Calculated properties

Crystal	Symmetry	System	Method	Remark	Result
Bi₂Ba₂O₇	No. 74	holes	r²SCAN + spin-orbit coupling	The undoped crystal's own electrons and holes change the coefficient by 10 μV/K or more up to 10¹⁸ per cm³ at 600 K and up to 10²⁰ at 900 K, and the second set's often at heavier doping and lower temperature too. Those values, of which some even have their sign reversed, hang on the gap, and on giving electrons and holes the same relaxation time. r2SCAN usually makes a gap too narrow. HSE06 gives these bands a gap of 1.47 eV	highest power factor over relaxation time (300 K) 15 ×10¹⁰ W/(m K² s); highest power factor over relaxation time (600 K) 21 ×10¹⁰ W/(m K² s); highest power factor over relaxation time (900 K) 22 ×10¹⁰ W/(m K² s)
Be₂Rb₂Si₂O₇	No. 34	holes	r²SCAN + spin-orbit coupling	-	highest power factor over relaxation time (300 K) 6.7 ×10¹⁰ W/(m K² s); highest power factor over relaxation time (600 K) 12 ×10¹⁰ W/(m K² s); highest power factor over relaxation time (900 K) 14 ×10¹⁰ W/(m K² s)
GaCaGe	No. 194	electrons	HSE06 + spin-orbit coupling	-	highest power factor over relaxation time (900 K) 28 ×10¹⁰ W/(m K² s)
InAsS₃	No. 36	electrons	r²SCAN + spin-orbit coupling	The undoped crystal's own electrons and holes change the coefficient by 10 μV/K or more up to 10¹⁸ per cm³ at 900 K, and the second set's often at heavier doping and lower temperature too. Those values hang on the gap, and on giving electrons and holes the same relaxation time. r2SCAN usually makes a gap too narrow. HSE06 gives these bands a gap of 1.48 eV	highest power factor over relaxation time (300 K) 6.6 ×10¹⁰ W/(m K² s); highest power factor over relaxation time (600 K) 21 ×10¹⁰ W/(m K² s); highest power factor over relaxation time (900 K) 43 ×10¹⁰ W/(m K² s)
Sn₂RbBr₅	No. 140	electrons	r²SCAN + spin-orbit coupling	-	highest power factor over relaxation time (300 K) 7.3 ×10¹⁰ W/(m K² s); highest power factor over relaxation time (600 K) 16 ×10¹⁰ W/(m K² s); highest power factor over relaxation time (900 K) 29 ×10¹⁰ W/(m K² s)
LiInI₄O₁₂	No. 2	electrons	HSE06 + spin-orbit coupling	-	highest power factor over relaxation time (300 K) 7.2 ×10¹⁰ W/(m K² s); highest power factor over relaxation time (600 K) 15 ×10¹⁰ W/(m K² s); highest power factor over relaxation time (900 K) 20 ×10¹⁰ W/(m K² s)
VCaF₇	No. 11	electrons	HSE06 + spin-orbit coupling	The electrons are so heavy that they may hop rather than move in bands, which the calculation assumes	highest power factor over relaxation time (300 K) 7.0 ×10¹⁰ W/(m K² s); highest power factor over relaxation time (600 K) 5.8 ×10¹⁰ W/(m K² s); highest power factor over relaxation time (900 K) 4.4 ×10¹⁰ W/(m K² s)
Be₂RbF₅	No. 5	holes	HSE06 + spin-orbit coupling	The holes are so heavy that they may hop rather than move in bands, which the calculation assumes	highest power factor over relaxation time (300 K) 14 ×10¹⁰ W/(m K² s); highest power factor over relaxation time (600 K) 14 ×10¹⁰ W/(m K² s); highest power factor over relaxation time (900 K) 13 ×10¹⁰ W/(m K² s)
BaMoO₄ (barium molybdate)	No. 141	holes	HSE06 + spin-orbit coupling	-	highest power factor over relaxation time (300 K) 25 ×10¹⁰ W/(m K² s); highest power factor over relaxation time (600 K) 34 ×10¹⁰ W/(m K² s); highest power factor over relaxation time (900 K) 34 ×10¹⁰ W/(m K² s)
NaKS₂O₇	No. 2	electrons	r²SCAN + spin-orbit coupling	-	highest power factor over relaxation time (300 K) 3.2 ×10¹⁰ W/(m K² s); highest power factor over relaxation time (600 K) 8.8 ×10¹⁰ W/(m K² s); highest power factor over relaxation time (900 K) 16 ×10¹⁰ W/(m K² s)
TeSe₄	No. 9	electrons	HSE06 + spin-orbit coupling	-	highest power factor over relaxation time (300 K) 13 ×10¹⁰ W/(m K² s); highest power factor over relaxation time (600 K) 23 ×10¹⁰ W/(m K² s); highest power factor over relaxation time (900 K) 26 ×10¹⁰ W/(m K² s)
ordered InSe₀.₅S₀.₅	No. 160	holes	r²SCAN + spin-orbit coupling	The undoped crystal's own electrons and holes change the coefficient by 10 μV/K or more up to 10¹⁸ per cm³ at 300 K, up to 10¹⁹ at 600 K and up to 10²⁰ at 900 K, and the second set's often at heavier doping and lower temperature too. Those values, of which some even have their sign reversed, hang on the gap, and on giving electrons and holes the same relaxation time. r2SCAN usually makes a gap too narrow. HSE06 gives these bands a gap of 0.49 eV	highest power factor over relaxation time (300 K) 11 ×10¹⁰ W/(m K² s); highest power factor over relaxation time (600 K) 25 ×10¹⁰ W/(m K² s); highest power factor over relaxation time (900 K) 41 ×10¹⁰ W/(m K² s)
CaHfS₃ (calcium hafnium sulfide)	No. 62	holes	HSE06 + spin-orbit coupling	-	highest power factor over relaxation time (300 K) 7.6 ×10¹⁰ W/(m K² s); highest power factor over relaxation time (600 K) 21 ×10¹⁰ W/(m K² s); highest power factor over relaxation time (900 K) 34 ×10¹⁰ W/(m K² s)
ordered GeSe₀.₅S₁.₅	No. 8	holes	r²SCAN + spin-orbit coupling	-	highest power factor over relaxation time (300 K) 13 ×10¹⁰ W/(m K² s); highest power factor over relaxation time (600 K) 25 ×10¹⁰ W/(m K² s); highest power factor over relaxation time (900 K) 29 ×10¹⁰ W/(m K² s)
BeCdSe₂	No. 122	holes	r²SCAN + spin-orbit coupling	-	highest power factor over relaxation time (300 K) 7.9 ×10¹⁰ W/(m K² s); highest power factor over relaxation time (600 K) 26 ×10¹⁰ W/(m K² s); highest power factor over relaxation time (900 K) 44 ×10¹⁰ W/(m K² s)
Zr3SnO8	I-42m	electrons	HSE06 + spin-orbit coupling	-	highest power factor over relaxation time (with a coefficient of at least 100 microvolt per K, 300 K) 13 ×10¹⁰ W/(m K² s)
MgSb₂F₁₂ (magnesium hexafluoroantimonate)	No. 2	holes	HSE06 + spin-orbit coupling	The holes are so heavy that they may hop rather than move in bands, which the calculation assumes	highest power factor over relaxation time (300 K) 5.9 ×10¹⁰ W/(m K² s); highest power factor over relaxation time (600 K) 7.6 ×10¹⁰ W/(m K² s); highest power factor over relaxation time (900 K) 7.2 ×10¹⁰ W/(m K² s)
monoclinic yttrium oxyhydroxide	-	electrons	r²SCAN + spin-orbit coupling	-	highest power factor over relaxation time (300 K) 5.6 ×10¹⁰ W/(m K² s); highest power factor over relaxation time (600 K) 20 ×10¹⁰ W/(m K² s); highest power factor over relaxation time (900 K) 38 ×10¹⁰ W/(m K² s)
AgCuS (silver copper sulfide)	No. 63	holes	r²SCAN + spin-orbit coupling	The undoped crystal's own electrons and holes change the coefficient by 10 μV/K or more up to 10¹⁹ per cm³ at 600 K and up to 10²⁰ at 900 K, and the second set's often at heavier doping and lower temperature too. Those values, of which some even have their sign reversed, hang on the gap, and on giving electrons and holes the same relaxation time. r2SCAN usually makes a gap too narrow. HSE06 gives these bands a gap of 1.03 eV	highest power factor over relaxation time (with a coefficient of at least 100 microvolt per K, 300 K) 4.9 ×10¹⁰ W/(m K² s)
SrMoO₄ (strontium molybdate)	No. 63	electrons	r²SCAN + spin-orbit coupling	-	highest power factor over relaxation time (300 K) 5.0 ×10¹⁰ W/(m K² s); highest power factor over relaxation time (600 K) 12 ×10¹⁰ W/(m K² s); highest power factor over relaxation time (900 K) 18 ×10¹⁰ W/(m K² s)
CuKS	No. 62	electrons	HSE06 + spin-orbit coupling	-	highest power factor over relaxation time (with a coefficient of at least 100 microvolt per K, 300 K) 4.7 ×10¹⁰ W/(m K² s); highest power factor over relaxation time (with a coefficient of at least 100 microvolt per K, 600 K) 17 ×10¹⁰ W/(m K² s)
Ca(SCN)₂·2H₂O	No. 62	holes	HSE06 + spin-orbit coupling	-	highest power factor over relaxation time (300 K) 21 ×10¹⁰ W/(m K² s); highest power factor over relaxation time (600 K) 37 ×10¹⁰ W/(m K² s); highest power factor over relaxation time (900 K) 47 ×10¹⁰ W/(m K² s)
MoP2O8	P21212	electrons	r²SCAN + spin-orbit coupling	The electrons are so heavy that they may hop rather than move in bands, which the calculation assumes	highest power factor over relaxation time (300 K) 9.4 ×10¹⁰ W/(m K² s); highest power factor over relaxation time (600 K) 8.9 ×10¹⁰ W/(m K² s); highest power factor over relaxation time (900 K) 7.5 ×10¹⁰ W/(m K² s)
Li₂PbO₃ (lithium metaplumbate)	No. 15	electrons	HSE06 + spin-orbit coupling	-	highest power factor over relaxation time (300 K) 2.6 ×10¹⁰ W/(m K² s); highest power factor over relaxation time (600 K) 7.1 ×10¹⁰ W/(m K² s); highest power factor over relaxation time (900 K) 13 ×10¹⁰ W/(m K² s)